At the an optimally tuned hybrid (PBE-based) level, chalcopyrite CuBSe2 (I-42d) shows a tuned share of exact exchange at short range of 26.0 % and a spread of the Wannier function that it's tuned on of 4.02 Å².